DFT results

Compound & Symmetry & Method & Remark & Result \\
\hline
Al₂TaVO₈ & P2 & PBE & - & cell volume V 118.2 Å³; number of atoms in the cell 12 \\
PbGe & P6₃mc & PBEsol & - & volume of the conventional unit cell (4 atoms) 126.0 Å³; volume per atom 31.50 Å³ \\
body-centered cubic Ag & - & WC & - & cell volume (2 atoms) 33.74 Å³ \\
HfW2MoN4 & P-3m1 & MACE-MPA-0 (machine-learned potential) & - & conventional cell volume 84.40 Å³; number of formula units Z 1; volume per atom 10.55 Å³ \\
BaPt₂Cu₂Au & Cccm & PBEsol & - & unit cell volume (24 atoms) 440.5 Å³ \\
Y₃Sc₂GaN₆ & Cmmm & SG4 & - & unit cell volume 304.4 Å³; number of formula units Z 2 \\
LiSbSe₂ & Pmmm & PET-OMat-S (machine-learned potential) & - & conventional cell volume (Z = 1) 92.93 Å³ \\
Ca₄P₂IBr & P2/m & PET-MAD-S 1.6 (machine-learned potential) & - & unit cell volume 228.5 Å³; number of formula units Z 1; volume per atom 28.56 Å³ \\
Zr2SiN & P63/mmc & r2SCAN & - & unit cell volume (8 atoms) 123.8 Å³ \\
Ca₂Mg₃CdAs₄ & P3m1 & r²SCAN+rVV10 & - & unit cell volume 232.4 Å³; number of formula units Z 1; volume per atom 23.24 Å³ \\
Gd₃Sb₅O₁₂ & I4̄3m & r2SCAN & - & volume of the unit cell 1290 Å³; number of formula units Z 4 \\
Nb₃Cr₂Mo₄ & P3̄m1 & MACE-MPA-0 (machine-learned potential) & - & volume of the conventional unit cell 140.7 Å³; number of atoms in the cell 9 \\
VWMoMn & P4₂/mmc & PBEsol & - & volume of the conventional unit cell (8 atoms) 108.8 Å³ \\
Ta & Im3̄m & r2SCAN & - & unit cell volume (2 atoms) 36.20 Å³ \\
corundum-type In₂S₃ & - & PET-OMat-S (machine-learned potential) & - & volume of the conventional unit cell (hexagonal axes, 30 atoms) 687.8 Å³ \\
Nb₂WVO₈ & Cmmm & SevenNet-0 (machine-learned potential) & not the ground state & cell volume (24 atoms) 290.9 Å³ \\
Ir₃Rh₃Ti₂ & Pmmm & PBEsol & - & volume of the unit cell (Z = 1) 111.1 Å³; volume per atom 13.89 Å³ \\
NbSb2 & C2/m & PET-OMAD-S (machine-learned potential) & - & cell volume V 266.2 Å³; number of formula units Z 4 \\
2H-SiC & P63mc & PBE & - & volume of the conventional unit cell 41.96 Å³; number of atoms in the cell 4; volume per atom 10.49 Å³ \\
CuCr₂O₇ & C2 & r²SCAN+U & - & unit cell volume (Z = 2) 266.4 Å³ \\
LiBO₂ & P2₁/c & r2SCAN & - & volume of the unit cell 147.5 Å³; number of atoms in the cell 16 \\
Mg₂Cl₃Br & P6̄m2 & PBEsol+D3(BJ) & - & unit cell volume 158.6 Å³; number of atoms in the cell 6 \\
α-Ti & - & EAM (force field) & - & cell volume V 35.74 Å³; number of atoms in the cell 2 \\
In3SbAs2 & P3m1 & PET-OMAD-S (machine-learned potential) & - & volume of the unit cell 181.9 Å³; number of atoms in the cell 6 \\
V₃Mo₃Ni₂ & R32 & r2SCAN & doubtful & unit-cell volume (hexagonal axes) 322.7 Å³; number of atoms in the cell 24 \\
RuPdAl₂ & P4/mmm & LDA & - & volume of the unit cell 52.58 Å³; number of formula units Z 1 \\
Pd₆InSn & Fm3̄m & PBEsol & - & unit-cell volume 501.1 Å³; number of atoms in the cell 32 \\
Ca4AsSe2Cl & I4/mmm & SCAN+rVV10 & - & unit-cell volume 412.7 Å³; number of atoms in the cell 16 \\
Cr₂ZnGe & F4̄3m & r2SCAN & - & unit cell volume (16 atoms) 230.6 Å³ \\
YHfSbO₆ & P1̄ & r2SCAN & - & unit cell volume 219.8 Å³; number of formula units Z 2 \\
Nb₄AlN₃ & P6₃/mmc & r²SCAN-L & - & cell volume V 200.4 Å³; number of formula units Z 2 \\
Pt2GeSi & P21/m & PET-OMat-S (machine-learned potential) & - & cell volume 128.8 Å³; number of formula units Z 2 \\